First-principles data

With r²SCAN+U, we obtain for Ni2Ge3O8 (C2/m) a max. atomic-sphere spin moment ms of 1.68 μB.
Calculations on HgTi (#123) with r2SCAN meta-GGA yield a max. atomic-sphere spin moment ms of 1.00 μB.
Calculations on Mn₂LaC₂ (#70) with r2SCAN meta-GGA yield a max. atomic-sphere spin moment ms of 2.24 μB and an energy of the most stable non-altermagnetic spin configuration with respect to the most stable altermagnetic one of -135 meV per magnetic atom.
With r2SCAN meta-GGA, we obtain for SrRhP₂O₈ (#12) a max. atomic-sphere spin moment ms of 0.42 μB.
With r2SCAN meta-GGA, we obtain for Al₃MnMg₂ (#63) a max. atomic-sphere spin moment ms of 3.10 μB.
Calculations on W₂Y₂O₇ (#12) with r²SCAN+U yield a max. atomic-sphere spin moment ms of 1.46 μB.
Calculations on WMo2Br12 (P-31m) with r²SCAN+U+rVV10 yield a max. atomic-sphere spin moment ms of 2.29 μB.
Calculations on IrNaK₃O₆ (#167) with r2SCAN meta-GGA yield a max. atomic-sphere spin moment ms of 0.34 μB and an energy of the most stable non-altermagnetic spin configuration with respect to the most stable altermagnetic one of -3.8 meV per magnetic atom.